Computed values

Calculations on S1 Sc2 Se2 in Immm (at a temperature of 600 K) with DFT (r2SCAN) yield a phonon thermal conductivity (κ_ph) of 4.3 W/mK, an isotopically pure lattice thermal conductivity of 4.3 W/mK, a polycrystalline lattice thermal conductivity (100 nm grain size) of 3.1 W/mK, a lattice thermal diffusivity of 2.4 mm²/s, a ρc_v of 1.75 MJ/(m³ K) and an anharmonic phonon line width in % of frequency (heat-capacity-weighted average) of 3.6.

With r²SCAN+rVV10, we obtain for the (211) surface of Ba1 S1 in Pm-3m a valence band maximum below the vacuum level of 4.18 eV. In the lab, Ba1 S1 (cubic, Fm-3m) shows a surface ionisation energy of 4.9 eV (298 K, photoelectric threshold).

With DFT (r2SCAN), we obtain for the (10-11) surface of Ru4 Sc3 W1 in R-3m a WF of 3.29 eV.

With DFT (r2SCAN), we obtain for Mg2 O7 Ta2 in P-1 a size of the Ta NMR quadrupolar coupling C_Q of 716 MHz and a highest Ta NQR frequency of 141 MHz.

With DFT (r2SCAN), we obtain for Be1 Li1 Pd2 in Fm-3m a compression modulus of 137 GPa.

Calculations on amorphous Hf-Al-Si-Zr-O-N (cation ratio Hf:Al:Si:Zr = 76:14:5:5, N/(N+O) = 0.33) with r²SCAN+rVV10 (remark: a learned potential made the glass) yield a harmonic lattice specific heat C_V at 500 K of 0.341 J g⁻¹ K⁻¹ and a harmonic lattice specific heat C_V at 600 K of 0.354 J g⁻¹ K⁻¹.

With DFT (r2SCAN), we obtain for La1 Mg2 N4 Nb1 in Pmn2_1 a G of 42.6 GPa, a modulus of elasticity in tension of 114 GPa, a Poisson's ratio of 0.33, a ρ_calc of 4.65 g/cc, a bulk modulus (K) of 109 GPa and an elastic anisotropy (universal index) of 0.66.

With r²SCAN+U+rVV10, we obtain for Br6 Hf1 V1 in P-31m (at a temperature of 300 K) a phonon thermal conductivity (κ_ph) of 2.8 W/mK, an isotopically pure lattice thermal conductivity of 2.8 W/mK, a polycrystalline lattice thermal conductivity (100 nm grain size) of 1.9 W/mK, a lattice thermal diffusivity of 2.1 mm²/s, a ρc_v of 1.33 MJ/(m³ K) and an anharmonic phonon line width in % of frequency (heat-capacity-weighted average) of 2.2.

With DFT (r2SCAN), we obtain for the (010) surface of open-framework Si (Si24) in Cmcm (ending in Si over Si and Si) a WF of 5.02 eV. In experiments on Si (Fd-3m), the work function is 4.7 eV (tip cleaned by argon ion sputtering, in ultrahigh vacuum).

With DFT (r2SCAN), we obtain for Mg2InGa in P4/mmm a n(Ga 4p) per atom summed over filled states of 2.8 and a Ga 4p-band center vs. E_F (occupied states) of -2.90 eV.

Calculations on Ba1 Cl5 Mn1 in Cc with r²SCAN+U+rVV10 yield a formation energy relative to the convex hull of 12 meV per atom and a ρ_calc of 3.54 g/cc.

Calculations on the (010) surface of GaAl4P4As in Cm (5.8 Å film) with WC yield a surface electron affinity χ of 4.99 eV.

With r²SCAN+rVV10, we obtain for a Mo (110)/Mo-terminated Mo2B (001) stack a work of separation (WoS) of 5.65 J/m^2, a work of adhesion (limited to the metal's work of cohesion) of 5.65 J/m^2, an equilibrium wetting angle θ_eq of 48 ° and a vertical distance across the interface of 2.26 Å.

With DFT (r2SCAN), we obtain for Mg4PdSn2 in Cmmm a spectral width of the indefinite-permittivity range of 0.00 eV and a ⟨ε_2^inter⟩ (800–2500 nm) of 37.

Calculations on Al1 O8 Rb1 Ti3 in Cm with DFT (r2SCAN) yield a G of 65 GPa and a modulus of elasticity in tension of 171 GPa.

Calculations on In1 Pd2 Si1 Sr1 in P4/nmm with DFT (r2SCAN) yield a n(Si 3p) per atom summed over filled states of 3.0 and a Si 3p-band center vs. E_F (occupied states) of -3.26 eV.

Calculations on CuScSe2 in C2/m with DFT (r2SCAN) yield a hole effective mass along b of 0.45 mₑ, a m* of holes at 11° from the normal to (100) of 0.54 mₑ and a hole eff. mass (11° from c) of 0.62 mₑ.

Calculations on Ag6 F12 Sb1 in R-3 with hybrid DFT (HSE06) yield a computed energy gap for one spin direction of 2.59 eV.

Calculations on Ag1 Co1 S2 in R-3m with HSE06 + spin-orbit coupling yield an intrinsic thermopower at 600 K of -406 μV K⁻¹ and an intrinsic thermopower at 900 K of -302 μV K⁻¹.

With r²SCAN+D3(BJ), we obtain for Hf1 S2 Se4 Ta2 in P3m1 a V/N of 22.7 Å3/atom.

With DFT (r2SCAN), we obtain for Bi1 In1 O4 in Cmmm a real part ε_1 of the complex permittivity for 633 nm light of 5.7 and an ε_2 at 633 nm of 2.2.

With DFT (r2SCAN), we obtain for Cu1 Hf2 O5 in P-1 a V/N of 11.2 Å3/atom.

Calculations on D8m W5Si3 with DFT (r2SCAN) yield a DOS at the Fermi level of 0.46 per eV per atom.

With HSE06 + spin-orbit coupling, we obtain for the InAs/Al0.6875Ga0.3125As0.5625Sb0.4375 heterojunction on InP(001) a ΔE_v (InAs relative to Al0.6875Ga0.3125As0.5625Sb0.4375) of 0.0696 eV and a computed band gap E_g of InAs of 0.319 eV.

Calculations on As1 Nb1 Ni1 in Pnma with DFT (r2SCAN) (remark: metallic, and in good metals electrons carry most of the heat) yield a κ_el at 300 K from the Wiedemann–Franz relation of 23 W/mK, a bulk-to-shear modulus ratio of 2.55, a longitudinal wave speed c_L of 5.88 km/s, a transverse wave speed c_T of 2.98 km/s, an average speed of sound of 3.34 km/s, a Debye temperature (Θ_D) of 412 K and a minimum lattice thermal conductivity κ_min of 1.1 W/mK.

With DFT (r2SCAN), we obtain for Ag1 Au2 Y4 in R-3m an interband ε_2 at 3 eV of 5.3 and an interband ε_2 at 5 eV of 6.3.

Calculations on stannite Cu2CdGeTe4 with r²SCAN+rVV10 yield a compression modulus of 54 GPa.

Calculations on Sr2Pt3Ge5 in Ibam with DFT (r2SCAN) yield a formation enthalpy of -0.76 eV atom⁻¹.

Calculations on C4H12N6O3 in P-1 with r²SCAN+rVV10 shifted to the HSE06 gap yield an index of refraction at 41° to the a-axis for a wavelength of 589 nm of 1.53, an index of refraction at 589 nm along a principal axis tilted 34° from b of 1.66 and an index of refraction at 589 nm for light polarized 20° from the c-axis of 1.79.

With r²SCAN with HSE06 band edges, we obtain for Se on Zn's site in Zn5Se4S in R3m (site 3a at 0 0 0.6, in the growth that favours it most) a ΔE_f(q = +2) with the Fermi energy at the VBM of 1.00 eV, a ΔE_f(q = +1) with the Fermi energy at the VBM of 1.21 eV, a ΔE_f(q = 0) with the Fermi energy at the VBM of 1.81 eV, a ΔE_f(q = -1) with the Fermi energy at the VBM of 3.75 eV and a ΔE_f(q = -2) with the Fermi energy at the VBM of 5.39 eV.

With r²SCAN with HSE06 band edges, we obtain for the point defect H_i in Au1 Ga1 S2 in Cc (Δμ at the growth limit of lowest defect ΔH_f) (remark: further charges may be stable) a ΔE_f(q = +1) with the Fermi energy at the VBM of 0.64 eV, a ΔE_f(q = 0) with the Fermi energy at the VBM of 2.05 eV and a ΔE_f(q = -1) with the Fermi energy at the VBM of 3.35 eV.

Calculations on InSbSeS2 in P21/m with r²SCAN+rVV10 yield a G of 14.0 GPa, a modulus of elasticity in tension of 34.8 GPa, a Poisson's ratio of 0.24, a ρ_calc of 4.80 g/cc, a bulk modulus (K) of 18.6 GPa and an elastic anisotropy (universal index) of 3.3.